First-principles data

MgNbZn2 (space group P4/mmm), (110) surface, 8.3 Å film; hybrid DFT (HSE06) (remark: doubtful); density of states within about 0.2 eV of the Fermi level: 0.356 states/eV per atom
Bi4Ba3Li4 (space group Immm, No. 71); r²SCAN+rVV10; resistivity times mean free path along worst axis: 463 ×10⁻¹⁶ Ω m²
LaBi3Se6 (space group P21/m); r²SCAN + spin-orbit coupling; valence spin splitting: 0.00 meV; valence spin splitting coefficient α: 0.00 eV Å; conduction spin splitting: 0.00 meV; conduction spin splitting coefficient α: 0.00 eV Å
Pd2CuMg (space group P4/mmm, No. 123), on the lattice of MgPtPd2; DFT (PBEsol); theoretical band gap: 0.0 eV
Sn2(SO4)3 (space group R-3); DFT (r2SCAN); energy above hull: 17 meV/atom; cohesive energy: 4.36 eV/atom; density: 3.41 g/cm³; formation energy with spin-orbit coupling: -1.450 eV/atom
Na5CrBr8 (space group Cmmm); r²SCAN+U+rVV10; site moments (Cr): 2.94 μB
amorphous Si73La14Al13 oxide; a learned potential; density: 2.874 g/cm³; number density: 67.617 atoms/nm³; mean coordination of the cations: 4.388
zircon-type HfSiO4(100) with a Pb(001) overlayer; r²SCAN+rVV10 with HSE06 band edges; electron barrier: 2.21 eV
YScFe2Ge2C (space group Cm); DFT (r2SCAN); magnetic moment: 0.0 μB/atom
Rh4Pd3BaO12 (space group Im-3, No. 204); hybrid DFT (HSE06); sizes of the largest moments within atomic spheres (Pd): 0.32 μB; sizes of the largest moments within atomic spheres (Rh): 0.25 μB; sizes of the largest moments within atomic spheres (O): 0.15 μB
Zn4Li10O9 (space group P4_2/nmc, No. 137); DFT (r2SCAN); rms displacement along one axis at 298 K (Li): 0.099 Å; rms displacement along one axis at 298 K (Zn): 0.079 Å; rms displacement along one axis at 298 K (O): 0.078 Å
NiPtTi2Si2 (space group R3m, No. 160), +2.4% uniaxial strain along [11-20]; BLYP; energy relative to the unstrained cell: 5.045 meV/atom; uniaxial stress, positive in tension: 4.222 GPa
GaNi2Zr2Sb (space group I-42d, No. 122); GW (G₀W₀@r²SCAN); quasiparticle weight at valence top: 0.76; quasiparticle weight at conduction bottom: 0.72
AlMg2NaS4 (space group I-42m, No. 121); r²SCAN+D3(BJ); lowest optical phonon at the zone centre (negative if imaginary): 115.6 cm⁻¹; mean electronic relative permittivity: 3.761; long-wavelength refractive index (mean over directions): 1.939; birefringence (extraordinary less ordinary index): 0.014
SrHfF6 (space group Fm-3m); AM05 (remark: doubtful); hole mass (harmonic mean over directions): 6.133 m_e
Al4Zr2C5 (space group R-3m, No. 166); DFT (r2SCAN); phonon energy below which half of the resistivity at 77 K lies: 20 meV